Simulation summary

| Crystal | Space group | Theory | Result |
|---|---|---|---|
| Ca2RhNbO6 | P21/m | DFT-r2SCAN | unit cell volume (20 atoms) 234.8 Å³ |
| GeSeTe | Immm | HSE06+D3(BJ) | cell volume V (Z = 4) 340.1 Å³ |